Simulation summary

Q: What does SCAN+rVV10 give for Heusler VCo2Al?
A: The volume of the unit cell is 184.3 Å³, the number of formula units Z is 4 and the volume per atom is 11.52 Å³.

Task: estimate the DFT-r2SCAN result for monoclinic LiCu6O8 (Pc).
Answer: conventional cell volume (Z = 2) 317.4 Å³ and volume per atom 10.58 Å³

Q: What does PET-OMat-S (machine-learned potential) give for PtZn3Se3Te (P4/mmm)?
A: The cell volume (Z = 1) is 160.9 Å³ and the volume per atom is 20.12 Å³.

Task: estimate the DFT-HSE06 result for tetragonal LaZnGa (P4/nmm).
Answer: unit cell volume (6 atoms) 144.6 Å³ and volume per atom 24.10 Å³

Q: What does mBEEF give for cubic HfRuNiAl (F-43m)?
A: The volume of the conventional unit cell is 228.0 Å³ and the number of atoms in the cell is 16.

Q: What does DFT-HSE06 give for Cs4Cd2SnSi (Amm2)?
A: The unit cell volume is 716.8 Å³ and the number of formula units Z is 2.

Q: What does optB86b-vdW give for Ni2In-type Cs2Pt (P6_3/mmc)?
A: The cell volume is 266.2 Å³, the number of atoms in the cell is 6 and the volume per atom is 44.37 Å³.

Task: estimate the r2SCAN+rVV10 result for Ba3BiN (P63/mmc).
Answer: volume of the conventional unit cell 335.0 Å³ and number of atoms in the cell 10

Q: What does HSEsol give for rhombohedral CdAlSbTe (R3m)?
A: The cell volume V (hexagonal axes) is 372.6 Å³ and the number of atoms in the cell is 12.

Q: What does DFT-r2SCAN give for zinc-blende BP (F-43m)?
A: The unit-cell volume (8 atoms) is 93.36 Å³.

Q: What does PET-OMAD-S (machine-learned potential) give for trigonal TaNbN (P31m)?
A: The cell volume V (Z = 3) is 118.4 Å³.

Q: What does DFT-r2SCAN give for orthorhombic LiVNO (Pmmn)?
A: The unit cell volume is 66.71 Å³ and the number of formula units Z is 2.

Q: What does SevenNet-0 (machine-learned potential) give for monoclinic Pt3NiSi4 (Pm)?
A: The cell volume is 116.8 Å³, the number of atoms in the cell is 8 and the volume per atom is 14.60 Å³.

Task: estimate the DFT-PBEsol result for monoclinic CuAl2B6 (C2/m).
Answer: unit cell volume 151.5 Å³ and number of formula units Z 2

Task: estimate the DFT-PBEsol result for monoclinic Al3BN4 (Pm).
Answer: cell volume V 148.5 Å³ and number of atoms in the cell 16

Task: estimate the DFT-PBEsol result for tetragonal Cu2InBS4 (I-4).
Answer: unit-cell volume (16 atoms) 272.8 Å³ and volume per atom 17.05 Å³

Task: estimate the PET-OMat-S (machine-learned potential) result for Mg2ScAu (P4mm).
Answer: cell volume 83.33 Å³ and number of atoms in the cell 4

Q: What does DFT-r2SCAN give for rhombohedral Lu6RuO12 (R-3)?
A: The volume of the unit cell (hexagonal axes, 57 atoms) is 718.8 Å³.

Q: What does DFT-r2SCAN give for trigonal CoAg (P3m1)?
A: The unit cell volume (Z = 2) is 56.64 Å³.

Q: What does r2SCAN+rVV10 give for RbN3 (R-3m)?
A: The volume of the conventional unit cell (hexagonal axes, 12 atoms) is 274.2 Å³.

Task: estimate the DFT-r2SCAN result for monoclinic SrBiSb (P2_1/m).
Answer: unit cell volume (Z = 2) 200.9 Å³

Q: What does DFT-r2SCAN give for triclinic Ac2Ge2O7 (P1)?
A: The volume of the unit cell (Z = 2) is 337.5 Å³.

Q: What does MACE-MPA-0 (machine-learned potential) give for SnSTe (I212121)?
A: The cell volume V is 418.8 Å³ and the number of atoms in the cell is 12.

Q: What does DFT-r2SCAN give for tetragonal Zr6AlGe (P4_2)?
A: The volume of the unit cell is 688.6 Å³, the number of atoms in the cell is 32 and the volume per atom is 21.52 Å³.